Simulation summary

face-centered cubic Ti; GFN1-xTB (tight binding); cell volume V: 73.20 Å³; number of atoms in the cell: 4; volume per atom: 18.30 Å³
Al2Ba2Te5 [P1]; r2SCAN; cell volume V: 714.8 Å³; number of atoms in the cell: 18
AlZnScO4 [R3m]; rigid-ion Morse (force field); cell volume V (hexagonal axes, Z = 3): 223.7 Å³
Zn2SnS4 [I-4]; LDA; cell volume V (14 atoms): 291.2 Å³
Ga2Ca [Fd-3m]; AM05; cell volume V: 481.9 Å³; number of formula units Z: 8; volume per atom: 20.08 Å³
Sr3Lu2O5Te [P4/mmm]; PBEsol; cell volume V (Z = 1): 203.7 Å³
Ag3AsSe4 [P-43m]; PET-MAD-S 1.6 (machine-learned potential); cell volume V (8 atoms): 210.0 Å³; volume per atom: 26.25 Å³
Fe4HfAs4 [P-3m1]; r²SCAN+rVV10; cell volume V (Z = 1): 146.9 Å³
cuprite Cu2O; PET-OMat-S (machine-learned potential); cell volume V (Z = 2): 78.55 Å³; volume per atom: 13.09 Å³
Ru3P4 [P21/m]; r²SCAN+rVV10; cell volume V: 202.2 Å³; number of formula units Z: 2; volume per atom: 14.44 Å³
H4NiNBr3 [P63]; PBEsol; cell volume V: 283.4 Å³; number of formula units Z: 2
bixbyite In2O3 [Ia-3]; r²SCAN+D4; cell volume V (Z = 16): 1041 Å³; volume per atom: 13.01 Å³
BeAg2SiS4 [I-4]; r2SCAN; cell volume V (16 atoms): 305.8 Å³
AuPd2Mg [Fm-3m]; r2SCAN; cell volume V: 255.4 Å³; number of formula units Z: 4; volume per atom: 15.96 Å³
SnMgO2 [P4mm]; PBE+D3; cell volume V: 69.26 Å³; number of formula units Z: 1; volume per atom: 17.32 Å³
InScAl2N4 [I-4m2]; PET-MAD-S 1.6+D3(BJ) (machine-learned potential); cell volume V: 161.2 Å³; number of formula units Z: 2
Sn2Rh [Fm-3m]; rev-vdW-DF2; cell volume V (12 atoms): 271.4 Å³
PtRb2H3Br3 [P31m]; r²SCAN+rVV10; cell volume V (9 atoms): 214.3 Å³; volume per atom: 23.81 Å³
ScLuN2 [C2/m]; BEEF-vdW; cell volume V (24 atoms): 303.2 Å³
Tl3Ho5 [C2/m]; r2SCAN; cell volume V (32 atoms): 908.5 Å³
Cu3Pd8 [C2/m]; MEAM (force field); cell volume V (22 atoms): 301.1 Å³
CoRu [R-3m]; PBEsol; cell volume V (hexagonal axes, 6 atoms): 71.65 Å³; volume per atom: 11.94 Å³
ordered Al0.75Ga0.25Se2 [P1]; rVV10; cell volume V (12 atoms): 318.0 Å³
Cu2Pt3Al2 [R3m]; PET-OMat-S (machine-learned potential); cell volume V (hexagonal axes, Z = 3): 302.6 Å³